DFT results

r²SCAN run on Sr2Ti2RuN5 (Immm) (remark: the magnetic order is undecided) finished: total spin moment = 0.00 μB/formula unit
r2SCAN+rVV10 run on HfRu₂Se₆ (Pmn2₁, orthorhombic) finished: total spin moment per formula unit = 0.00 μB
r²SCAN run on FeIr₂ (Immm, orthorhombic) finished: magnetic moment = 2.60 μB/formula unit
r2SCAN+U run on Mn₃Ti₅O₁₆ (Cm, monoclinic) finished: magnetic moment = 0.00 μB per formula unit
r²SCAN run on LuAl₂GeSi (P3m1, trigonal) finished: total spin moment = 0.00 μB/formula unit
r2SCAN+rVV10 run on CsAtF₆ (R3̄, rhombohedral) finished: net magnetic moment = 0.00 μB/formula unit
r2SCAN+rVV10 run on TiMnSe4 (P2/m) finished: total spin moment per formula unit = 3.07 μB
r²SCAN run on LiScSiO₄ (I4̄, tetragonal) finished: magnetic moment = 0.00 μB/formula unit
r²SCAN run on Mn4PAs3 (Pm) (remark: doubtful; another spin order may be lower) finished: total spin moment per formula unit = 14.33 μB
GGA-PBE run on HfGeTe₄ (Cmc2₁, orthorhombic) finished: magnetic moment = 0.00 μB/formula unit
HSE06+D3 run on Hg₃(AsO₄)I (Pc, monoclinic) finished: magnetic moment per formula unit = 0.00 μB
GGA-PBEsol run on KLaCo₃Ge₃ (P4/nmm, tetragonal) finished: total spin moment = 0.00 μB/formula unit